Computed values

Calculations on double perovskite Ba2YSbO6 (+2.25% shear deformation between [110] and [001]) with r²SCAN (remark: doubtful) yield a mh* (harmonic average over directions) of 1.372 m₀.

Calculations on Ag2AlGaO4 in P-6m2, #187 (2/2 superlattice) with OFR2 yield a mh* (harmonic average over directions) of 1.212 m₀.

Calculations on ordered Zn0.5Hg0.5S in Pmn21, #31 with r²SCAN+D3(BJ)-ATM yield a mh* (harmonic average over directions) of 0.446 m₀, a highest zone-center phonon frequency of the computed cell of 324.6 cm-1 and an energy of mixing ΔE_mix (reference states: ZnS and HgS, both in space group P42/mnm) of 29.53 meV per atom.

With HSE, we obtain for CsRbN3I in P4212, #90 (remark: doubtful) a mh* (harmonic average over directions) of 1.468 m₀.

With r²SCAN+D3(BJ), we obtain for GaAl4P2N3 in C2, #5 a mh* (harmonic average over directions) of 1.648 m₀.

With r²SCAN, we obtain for BaSr2CaO4 in P4/mmm, #123 a mh* (harmonic average over directions) of 0.853 m₀ and a highest zone-center phonon frequency of the computed cell of 342.8 cm-1.

Calculations on CsIrSe2 in R3m, #160 with r²SCAN yield a mh* (harmonic average over directions) of 0.847 m₀.

Calculations on sodium hexachloroplumbate(IV) in P-3m1, #164 with HISS+SOC (remark: doubtful) yield a mh* (harmonic average over directions) of 1.768 m₀.

With optB86b-vdW, we obtain for C6H3I3 in P212121, #19 (remark: doubtful) a mh* (harmonic average over directions) of 1.908 m₀.

Calculations on Cs3K3H4F2 in C2, #5 with r²SCAN+D3(BJ)-ATM+SOC yield a mh* (harmonic average over directions) of 1.281 m₀.

With GLLB-SC, we obtain for ordered Hf0.75Zr0.25S2 in R-3m, #166 (under uniaxial strain of +3.6% in the [1-100] direction, other dimensions fixed) a mh* (harmonic average over directions) of 0.449 m₀.

Calculations on Sc2CF2 in P-3m1, #164 with GGA-PBEsol (remark: doubtful) yield a mh* (harmonic average over directions) of 1.028 m₀.

With GGA-PBEsol, we obtain for Gd2VAsO8 in Pmma (2 + 2 superlattice) (remark: doubtful) a mh* (harmonic average over directions) of 2.307 m₀.

Calculations on Ca3Sn2GeTe6 in P1 with r²SCAN (remark: doubtful) yield a mh* (harmonic average over directions) of 0.127 m₀.

Calculations on SrAg2Te2 in P-3m1 with MS2 yield a mh* (harmonic average over directions) of 0.230 m₀.

With rVV10, we obtain for H2AsPZrO6 in P3m1 a mh* (harmonic average over directions) of 1.912 m₀ and a highest zone-center phonon frequency of the computed cell of 2427 cm-1.